Calculations on tetragonal Al<sub>2</sub>Si (space group #129) with HSE06 yield a cell volume V of 97.88 Å³, a number of atoms in the cell of 6 and a volume per atom of 16.31 Å³.
With PET-OMat-S (machine-learned potential), we obtain for α-cuprous aluminum tetrachloride a cell volume V of 315.6 Å³ and a number of atoms in the cell of 12.
Calculations on trigonal silicon diiodide (space group #164) with r2SCAN+rVV10 yield a cell volume V of 102.2 Å³, a number of atoms in the cell of 3 and a volume per atom of 34.07 Å³.
Calculations on monoclinic Pt<sub>5</sub>W (space group #10) with r2SCAN yield a cell volume V (Z = 1) of 91.90 Å³.
With r2SCAN, we obtain for monoclinic AgHg<sub>2</sub>InS<sub>2</sub>Se<sub>2</sub> (space group #8) a cell volume V of 431.5 Å³, a number of atoms in the cell of 16 and a volume per atom of 26.97 Å³.
With LAK, we obtain for cubic lithium tantalate (space group #227) a cell volume V (80 atoms) of 1124 Å³.
With r2SCAN, we obtain for tetragonal Cu<sub>2</sub>GdSi<sub>2</sub> (space group #139) a cell volume V (Z = 2) of 157.7 Å³.
Calculations on monoclinic CdK<sub>4</sub>PbSnZn (space group #8) with PBEsol yield a cell volume V (Z = 2) of 573.9 Å³.
Calculations on orthorhombic BHf<sub>3</sub> (space group #62) with r2SCAN yield a cell volume V of 282.9 Å³ and a number of atoms in the cell of 16.
With rev-vdW-DF2, we obtain for 1T-RhTe2 (space group P-3m1) a cell volume V of 72.51 Å³, a number of atoms in the cell of 3 and a volume per atom of 24.17 Å³.
Calculations on tetragonal P<sub>2</sub>ScY (space group #123) with r2SCAN yield a cell volume V of 84.00 Å³ and a number of formula units Z of 1.
Calculations on rock-salt InP (space group Fm-3m) with PBE yield a cell volume V of 169.4 Å³, a number of atoms in the cell of 8 and a volume per atom of 21.18 Å³.